Crystal	Symmetry	Theory	Remark	Result
GaAs	I4/mmm	r2SCAN+rVV10	-	magnetic moment per formula unit 0.00 μB
Sr2ZnTeO6	P21/c	r2SCAN meta-GGA	-	total magnetization 0.00 μB per formula unit
Ba2RhNi	R3m	BEEF-vdW	-	total magnetic moment 0.66 μB per formula unit
Sr2CuO2Br	R-3m	GGA-PBE	-	magnetic moment 0.00 μB per formula unit
La4NiBi3S	R3m	r2SCAN+rVV10	-	magnetic moment 0.00 μB/formula unit
Ti2PdAg	Pmm2	GGA-PBEsol	doubtful	magnetic moment 0.2 μB/formula unit
AgCu2TaSe4	P-42m	r2SCAN meta-GGA	-	total magnetic moment 0.00 μB/formula unit
TlYNbO2	I4/mmm	r2SCAN meta-GGA	-	total spin moment 0.00 μB per formula unit
Li2ZnO2	I212121	r2SCAN meta-GGA	-	total magnetization 0.00 μB per formula unit
Mg4HgAl2Te8	I-4m2	HSEsol	-	net magnetic moment 0.00 μB per formula unit
PdCo5GeSi5	Pmm2	GGA-PBEsol	another spin order may be lower	total magnetic moment per formula unit 1.96 μB
PdPt4Ga3	Pbam	GGA-PBE	-	total magnetization 0.00 μB per formula unit